Calculated properties

Task: estimate the r2SCAN result for ZnAuBa in No. 12.
Answer: electronic DOS at the Fermi energy 0.58 per eV per atom